Calculated properties

1. CAl4Cl6O in R3m: r2SCAN+D3(BJ) cell volume (hexagonal axes) 941.7 Å³, number of formula units Z 3, volume per atom 26.16 Å³
2. SnHg2Zn2Te5 in R3m: PBE0-1/3 unit-cell volume (hexagonal axes) 1023 Å³, number of formula units Z 3
3. CaZnSn3O8 in P63mc: r2SCAN volume of the conventional unit cell (Z = 2) 345.0 Å³
4. Y2TlAg in Fm-3m: LDA unit cell volume 379.5 Å³, number of formula units Z 4
5. Zn2ZrTiTe6 in P-3m1: r2SCAN+rVV10 unit cell volume 293.2 Å³, number of atoms in the cell 10
6. SnSi2C3 in P3m1: r2SCAN+rVV10 volume of the conventional unit cell (Z = 1) 76.82 Å³
7. Y3ScC2 in R-3m: PBEsol unit-cell volume (hexagonal axes) 758.4 Å³, number of formula units Z 6, volume per atom 21.07 Å³
8. Y3Co2 in Pnnm: PBE volume of the unit cell (20 atoms) 447.2 Å³, volume per atom 22.36 Å³
9. LiGa2Al3O8 in P4332: r2SCAN volume of the conventional unit cell (56 atoms) 514.6 Å³
10. NbCuAl in P63/mmc: r2SCAN unit cell volume (6 atoms) 89.98 Å³
11. Pd5Hg in Cmmm: MS-PBEl conventional cell volume (12 atoms) 186.5 Å³, volume per atom 15.55 Å³
12. TiNb4CN4 in P3m1: PBEsol unit cell volume (Z = 1) 105.6 Å³